- Mn2Fe4Al3In3 in I4/mmm: HSE06 hybrid DFT (remark: doubtful: it relaxed to a cell whose proportions differ from the given one's by over 8%; another spin order may be lower) net moment per formula unit 19.35 μB
- GaPO4 in P2_1: r2SCAN meta-GGA net moment per formula unit 0.00 μB
- Sr5V3O12(O2) in P6_3/m: r2SCAN meta-GGA net moment per formula unit 1.00 μB
- La3InTe2 in Immm: r2SCAN meta-GGA net moment per formula unit 0.00 μB
- NbS2Cl2 in C2/m: vdW-DF3-opt2 net moment per formula unit 0.00 μB
- half-Heusler TiCoSb in F-43m: PBE+U net moment per formula unit 0.00 μB
- rutile VO2 in P42/mnm: revTPSS net moment per formula unit 1.00 μB
- Sc2Fe3Al in P6_3/mmc: r2SCAN meta-GGA (remark: other calculations of this phase find no net moment) net moment per formula unit 4.77 μB
- B1 SrO: r2SCAN meta-GGA net moment per formula unit 0.00 μB
- SnWO4 in Pnna: HSE06 hybrid DFT net moment per formula unit 0.00 μB
- LuMnCo in Imma: r2SCAN meta-GGA net moment per formula unit 3.95 μB
- Mn3Rh4PdAgIn3 in P4/nmm: r2SCAN meta-GGA net moment per formula unit 13.67 μB
- W4Zn3 in P21/m: r2SCAN meta-GGA net moment per formula unit 0.00 μB
- Cs2TcCl2F4 in C2/m: r²SCAN+rVV10 net moment per formula unit 0.00 μB
- cubic perovskite SrMnO3: r²SCAN+U net moment per formula unit 0.00 μB
- BaPbBi4PdTiSi12O36 in P312: r2SCAN meta-GGA net moment per formula unit 0.00 μB
- Li2PtI6 in R-3: r²SCAN+rVV10 net moment per formula unit 0.00 μB
- Na2NbSbO6 in R-3: r2SCAN meta-GGA net moment per formula unit 0.00 μB
- Er3Cu3Sb4 in I-43d: r2SCAN meta-GGA (remark: 4f moments left out) net moment per formula unit 0.00 μB
- CeNb2O6 in Cmmm: r²SCAN+U (remark: the magnetic order is undecided) net moment per formula unit 0.00 μB
- Mn2PtGe in P4/mmm: WC (remark: other calculations of this phase find no net moment) net moment per formula unit 6.27 μB
- Zr2Mo2C3 in C2/m: r2SCAN meta-GGA net moment per formula unit 0.00 μB
- TaCrN2 in P-6: AM05 (remark: another spin order may be lower) net moment per formula unit 1.17 μB
- Gd3Mg8Bi8 in R-3m: r²SCAN+rVV10 net moment per formula unit 7.11 μB
- RbAl2PS6 in I422: r2SCAN meta-GGA net moment per formula unit 0.00 μB
- Hf2ZrIrN in Cmcm: r2SCAN meta-GGA net moment per formula unit 0.00 μB
- LaIrBiO6 in P312: GGA-PBEsol (remark: another spin order may be lower) net moment per formula unit 0.88 μB
- Ba8Sr7Bi8ZnIn8O48 in P1: B3LYP net moment per formula unit 0.00 μB
- Ca28Ga11 in Imm2: r2SCAN meta-GGA net moment per formula unit 0.77 μB
- UW2Si2C in P4/mmm: r2SCAN meta-GGA (remark: the magnetic order is undecided) net moment per formula unit 2.22 μB
- Zn3Al2S6 in C2: r2SCAN meta-GGA net moment per formula unit 0.00 μB
- Gd4RhIn in F-43m: r2SCAN meta-GGA net moment per formula unit 3.46 μB